DFT results

AsNbTe in No. 71
functional: r²SCAN
total spin moment per formula unit: 0.00 μB